Calculated properties

| Compound | Space group | Case | Functional | Remark | Result | experiment |
|---|---|---|---|---|---|---|
| Cr1 Mn2 Ni1 | Fm-3m | - | PBEsol+DMFT | - | electronic specific heat coefficient 60.44 mJ/(mol K²) | - |
| zinc blende AlAs | - | - | first-order quasi-harmonic phonons in HSE06 (with r2SCAN's k-mesh correction) | - | average linear thermal expansion coefficient at 300 K (HSE06) 4.0 10⁻⁶/K; mean αL (HSE06, 300–1000 K) 4.8 10⁻⁶/K; Grüneisen γ (300 K, HSE06) 0.57; (∂P/∂T)_V at 300 K (HSE06) 0.91 MPa/K; HSE06 bulk modulus (Reuss average) at 300 K 74.2 GPa; heat capacity at constant pressure at 300 K by HSE06 44.0 J/(mol K) | linear thermal expansion coefficient = 5.2 10⁻⁶/K (300 K), Grüneisen parameter = 0.66 (high-temperature value, thermal expansion), bulk modulus = 77.9 GPa (zincblende), heat capacity = 45.8 J/(mol K) (cubic, 300 K) |
| Eu1 Ge4 In2 Ir4 | I-42m | - | DFT (r2SCAN) | - | 50 K vibrational entropy 48 J/(mol K); 100 K vibrational entropy 150 J/(mol K); 200 K vibrational entropy 304 J/(mol K); 298 K vibrational entropy 405 J/(mol K); 600 K vibrational entropy 592 J/(mol K); 1000 K vibrational entropy 730 J/(mol K) | - |
| Ba3 P3 Ti1 | Cmce | - | r2SCAN+rVV10 | - | energy above the hull (EAH) 34 meV/atom; E_coh 4.45 eV atom⁻¹; density of states at the Fermi level 0.49 per eV per atom; bare Sommerfeld coefficient 8.12 mJ/(mol K²); density 4.29 g/cc | - |
| Co1 Rh4 | C2/m | - | PBEsol+DMFT | - | electronic specific heat coefficient 31.320 mJ/(mol K²) | - |
| Cs4Au3 | I-43d | - | DFT (r2SCAN) | - | energy above the hull (EAH) 14 meV/atom; E_coh 2.17 eV atom⁻¹; density of states at the Fermi level 1.10 per eV per atom; bare Sommerfeld coefficient 18.13 mJ/(mol K²); density 5.91 g/cc; formation energy with SOC -0.265 eV atom⁻¹ | - |
| As1 B2 P1 | I-42d | - | DFT-PBEsol | - | minimum optical phonon frequency ω_min at the Γ point (imaginary modes negative) 212.3 cm-1; average linear thermal expansion coefficient at 300 K 3.252 10⁻⁶/K; linear thermal expansion coefficient perpendicular to the c axis at 300 K 3.285 10⁻⁶/K; linear thermal expansion coefficient parallel to the c axis at 300 K 3.188 10⁻⁶/K; overall Grueneisen parameter (T = 300 K) 0.718; Cp at 300 K 63.80 J/(mol K) | - |
| Ce2 Ni3 Si4 Tc1 | P-4m2 | - | DFT (r2SCAN) | - | energy above the hull (EAH) 0.0 meV/atom; E_coh 5.48 eV atom⁻¹; density of states at the Fermi level 0.50 per eV per atom; bare Sommerfeld coefficient 11.8 mJ/(mol K²); density 7.02 g/cc | - |
| Co1 Ga1 Ge1 | F-43m | - | PBEsol+DMFT | - | electronic specific heat coefficient 5.577 mJ/(mol K²) | - |
| amorphous C0.8H0.15B0.05 (1.950 g/cc) | - | - | r2SCAN+rVV10 | a learned potential made the glass | phonon entropy Sph (T = 300 K) 0.719 k_B per atom; zero-point energy 182 meV/atom | - |
| Ag3 Au2 Ba3 | Cmcm | - | DFT (r2SCAN) | - | energy above the hull (EAH) 16 meV/atom; E_coh 3.20 eV atom⁻¹; density of states at the Fermi level 0.45 per eV per atom; bare Sommerfeld coefficient 8.48 mJ/(mol K²); density 7.57 g/cc; formation energy with SOC -0.504 eV atom⁻¹ | - |
| Co2Si | Fm-3m | +2% biaxial strain in the (001) plane | PBEsol+DMFT | - | electronic specific heat coefficient 17.931 mJ/(mol K²) | - |